Calculated properties

Formula & Space group & System & Method & Remark & Result \\
\hline
In2Ga2SSe5 & P-3m1 & - & BEEF-vdW & - & volume 26.0 Å³ per atom \\
CdSnZn2Te4 & I-4 & -1.5% uniaxial deformation along [001] & r²SCAN & - & lowest optical phonon at the zone centre (negative if imaginary) 29.74 cm⁻¹ \\
hexagonal LaCu2(10-10) on tetragonal GeO2(100) & - & - & r2SCAN+rVV10 & this method failed a lab check: work of separation & work of separation 2.44 J/m² \\
SrLa3NiCoO8 & Pm & - & r2SCAN+U & - & largest spin moment within a sphere 1.92 μB \\
In3GaP4 & P-43m & at a temperature of 300 K & r²SCAN & - & cubic forces at classical thermal displacements percent of harmonic 17; four phonon percent of heat carrying phonons scattering 26; tunnelling percent of conductivity 0.00 \\
GeS2 & I-42d & S-site Cl & r2SCAN with HSE06 band edges & - & transition level above valence band (+1/0) 2.10 eV; transition level below conduction band (+1/0) 1.60 eV; transition level above valence band (0/-1) 2.18 eV; transition level below conduction band (0/-1) 1.52 eV \\
KSr2F6 & Immm & - & r²SCAN & - & electrons per atom (filled shells, K 3p) 6.0; band centre from the valence band top (filled shells, K 3p) -9.73 eV; electrons per atom (filled shells, F 2p) 5.7; band centre from the valence band top (filled shells, F 2p) -1.10 eV \\
Sr3Ca3CuNi4O15 & P1 & element: Ni & PBEsol+U+V (U and V by linear response) & - & largest moment of an atom by PBEsol+U+V 1.07 μB \\